DFT results

r2SCAN+U run on Na4FeOF4 [No. 2] finished: unit cell volume = 237.4 Å³, number of formula units Z = 2
r2SCAN+rVV10 run on Zn3SbI3 [No. 6] finished: cell volume V (Z = 1) = 232.1 Å³
PET-OMat-S (machine-learned potential) run on Co6Zn3Al2Ga [Cmmm] finished: volume of the conventional unit cell = 283.0 Å³, number of atoms in the cell = 24
DFT (PBEsol) run on lonsdaleite Ge finished: unit cell volume = 91.29 Å³, number of atoms in the cell = 4, volume per atom = 22.82 Å³
r2SCAN meta-GGA run on perovskite CdTiO3 [No. 62] finished: unit cell volume = 219.5 Å³, number of formula units Z = 4, volume per atom = 10.98 Å³
LAK run on LaTa2Ru3 [No. 123] finished: unit-cell volume (Z = 1) = 112.8 Å³, volume per atom = 18.79 Å³
DFT (PBEsol) run on W3MoSi2 [No. 42] finished: cell volume = 343.5 Å³, number of formula units Z = 4, volume per atom = 14.31 Å³
r2SCAN meta-GGA run on CsCr6Te8 [No. 147] finished: volume of the unit cell (15 atoms) = 410.2 Å³
r2SCAN+D3(BJ) run on GeSbSe3 [No. 148] finished: conventional cell volume (hexagonal axes) = 802.4 Å³, number of atoms in the cell = 30
HSEsol+SOC run on Au3Cu2Sn [R32] finished: unit-cell volume (hexagonal axes, 18 atoms) = 317.2 Å³
r2SCAN+rVV10 run on Ba4Se3S [R-3m] finished: conventional cell volume (hexagonal axes) = 844.3 Å³, number of atoms in the cell = 24
DFT (PBEsol) run on CrGa2 [No. 191] finished: volume of the unit cell = 43.52 Å³, number of formula units Z = 1
r2SCAN meta-GGA run on Ac2O2Te [I4/mmm] finished: cell volume = 247.3 Å³, number of formula units Z = 2
r2SCAN meta-GGA run on RbAuTeO6 [Imma] finished: cell volume = 520.6 Å³, number of formula units Z = 4, volume per atom = 14.46 Å³
r2SCAN meta-GGA run on Ca2CuNiN2 [No. 136] finished: cell volume V = 178.8 Å³, number of atoms in the cell = 12, volume per atom = 14.90 Å³
WC run on RbAuC2 [P4/mmm] finished: unit cell volume (Z = 1) = 102.8 Å³, volume per atom = 25.71 Å³